{"compound": "amorphous 80.2ZnO·12In₂O₃·7.8Ga₂O₃", "method": "r2SCAN+rVV10", "remark": "a learned potential made the glass; this method failed its lab check; its conductivities tend to be low", "Allen-Feldman thermal conductivity (100 K) [W/(m K)]": 0.468, "Allen-Feldman thermal conductivity (150 K) [W/(m K)]": 0.594, "Allen-Feldman thermal conductivity (200 K) [W/(m K)]": 0.676, "Allen-Feldman thermal conductivity (250 K) [W/(m K)]": 0.732, "Allen-Feldman thermal conductivity (400 K) [W/(m K)]": 0.815, "Allen-Feldman thermal conductivity (500 K) [W/(m K)]": 0.839}
{"compound": "TlAuCdS2", "space_group": "P2/c", "method": "DFT-LDA", "volume [Å³/atom]": 24}
{"compound": "Rb₂H₄SeSI₂", "space_group": "Pmm2", "method": "HSE06 hybrid DFT", "calculated band gap [eV]": 4.6}
{"compound": "V4Cu2CN", "space_group": "P-3m1", "method": "PBEsol+DMFT", "largest lasting moment of a d shell in the paramagnet [μB]": 0.218, "largest instantaneous moment of a d shell [μB]": 1.844, "mass enhancement of the quasiparticles": 1.246}
{"compound": "monoclinic InVO₄", "space_group": "C2/m", "system": "electrons", "method": "HSE06 with spin–orbit coupling", "Seebeck coefficient at 600 K (doping 1e+18 per cm³) [μV/K]": -726, "Seebeck coefficient at 600 K (doping 1e+19 per cm³) [μV/K]": -527, "Seebeck coefficient at 600 K (doping 1e+20 per cm³) [μV/K]": -329, "Seebeck coefficient at 600 K (doping 1e+21 per cm³) [μV/K]": -130}
{"compound": "scheelite HfGeO₄", "method": "r2SCAN (on a learned potential's structures, which DFT didn't relax again where its forces were small, with any size correction from that potential's own relaxations)", "remark": "here with no correction for the supercell's size", "migration barrier for interstitial Cu along the easiest path [eV]": 0.771}
{"compound": "R3m ZrCl2(0001) on P42/mmc PtS(100)", "method": "r2SCAN+rVV10", "work of separation [J/m²]": 0.512, "shortest distance across [Å]": 2.56, "interface dipole [eV]": -1.24}
{"compound": "ZnCdSn₂P₃As", "space_group": "P1", "method": "SG4", "hole mass (harmonic mean over directions) [m_e]": 0.087}
{"compound": "Sc3CrS6", "space_group": "R-3", "method": "r2SCAN meta-GGA", "remark": "without LO-TO splitting", "highest zone-center phonon frequency [cm-1]": 353}
{"compound": "AuAgSn4", "space_group": "I-4m2", "method": "WC", "density of states within about 0.2 eV of the Fermi level [states/eV per atom]": 0.479}
{"compound": "(001) Zr(SeO₃)₂ surface", "space_group": "P2₁/c", "system": "terminated by Se (out of SeO), with O, O (out of SeO), O, Zr, O, SeO, O, O, SeO and O beneath, from the bulk band edges", "method": "HSE06 hybrid DFT", "surface electron affinity [eV]": 2.1}
{"compound": "WMo₃Te₄S₄", "space_group": "P6̄m2", "method": "r2SCAN+rVV10", "absorption of a small sphere in water (400 to 700 nm) [μm²/μm³]": 6.9, "absorption of a small sphere in water (700 to 1350 nm) [μm²/μm³]": 1.0}
{"compound": "Mn-Pt-Cu compound MnPt₈Cu₂", "space_group": "C2/m", "method": "r2SCAN meta-GGA", "states at the Fermi level per eV per atom of its element (Mn 3d)": 0.23, "states at the Fermi level per eV per atom of its element (Pt 5d)": 0.90, "states at the Fermi level per eV per atom of its element (Cu 3d)": 0.29}
{"compound": "CuIn₂PSe₂", "space_group": "I4̄m2", "method": "Boltzmann equation in r2SCAN+rVV10", "share of the lattice thermal conductivity that is tunnelling between modes at 300 K by the Boltzmann equation in r2SCAN [%]": 0.95, "ratio of the best direction's lattice thermal conductivity to the worst's at 300 K by the Boltzmann equation in r2SCAN": 1.35, "lattice thermal conductivity in its worst direction at 300 K by the Boltzmann equation in r2SCAN [W/(m K)]": 7.69, "mean width of the phonons, as a share of their frequency, at 300 K by the Boltzmann equation in r2SCAN [%]": 2.78, "mean lattice thermal conductivity in r2SCAN with dispersion forces at 300 K [W/(m K)]": 9.46}
{"compound": "YSbSe3", "space_group": "P21/m", "method": "r2SCAN with spin–orbit coupling", "remark": "The undoped crystal's own electrons and holes change the coefficient by 10 μV/K or more up to 10¹⁸ per cm³ at 900 K, and the second set's often at heavier doping and lower temperature too. Those values hang on the gap, and on giving electrons and holes the same relaxation time. r2SCAN usually makes a gap too narrow. HSE06 gives these bands a gap of 1.27 eV", "undoped Seebeck coefficient (600 K) [μV/K]": -150, "undoped Seebeck coefficient (900 K) [μV/K]": -142}
{"compound": "Mn-Pd-Zn compound MnPd₂Zn", "space_group": "Pmmm", "method": "r2SCAN meta-GGA", "mean Bader charge (Mn) [e]": 0.84, "mean Bader charge (Pd) [e]": -0.63, "mean Bader charge (Zn) [e]": 0.41}
{"compound": "Y-Ir-Cu compound Y₂IrCu₂", "space_group": "C2/m", "method": "r2SCAN meta-GGA", "plasma frequency [eV]": 3.16, "rms Fermi velocity [×10⁵ m/s]": 3.92, "resistivity times mean free path [×10⁻¹⁶ Ω m²]": 20.4, "lowest plasma frequency [eV]": 2.58, "highest plasma frequency [eV]": 3.77, "resistivity times mean free path along best axis [×10⁻¹⁶ Ω m²]": 14.1}
{"compound": "NiPtSe2", "space_group": "Pnnm", "method": "DFT-LDA", "density of states within about 0.2 eV of the Fermi level [states/eV per atom]": 0.601}
{"compound": "K₂HfBr₄Cl₂", "space_group": "C2/m", "method": "r2SCAN+rVV10", "quadrupole coupling size (Hf) [MHz]": 979, "highest NQR line (Hf) [MHz]": 209, "field gradient Vzz (Br) [×10²¹ V/m²]": 11.7, "field gradient's asymmetry (Br)": 0.28, "quadrupole coupling size (Br) [MHz]": 87.6, "highest NQR line (Br) [MHz]": 44.3}
{"compound": "NbPSe", "space_group": "Immm", "method": "r2SCAN meta-GGA", "formation energy [eV/atom]": -0.8}
{"compound": "Ti₂AlC (titanium aluminum carbide)", "space_group": "R3m", "system": "Ti 2p core level, reference: titanium, in space group 194", "method": "r2SCAN meta-GGA", "binding energy from the Fermi level [eV]": 453.81, "binding energy shift [eV]": 0.01, "initial state part of the shift [eV]": -0.25, "screening part of the shift [eV]": 0.26}
{"compound": "PdO2", "space_group": "P-3m1", "method": "r2SCAN+rVV10", "shear modulus [GPa]": 53.8, "Young's modulus [GPa]": 133, "Poisson ratio": 0.24, "density [g/cm³]": 6.89, "hydrostatic bulk modulus [GPa]": 50.1, "universal anisotropy index": 7.2, "measured": "PdO2 (rutile, P42/mnm): density 7.44 g/cm³ (powder, pycnometric)"}
{"compound": "Cu-Al compound Cu₃Al₅", "space_group": "Amm2", "method": "r2SCAN meta-GGA", "volume [Å³/atom]": 14}
{"compound": "wurtzite-derived BeSiN₂", "system": "Co on the Si site (Co_Si), sublattice concentration 1/8", "method": "r2SCAN meta-GGA", "net spin moment of the cell [μB]": 5, "largest spin moment on one atom [μB]": 2.935}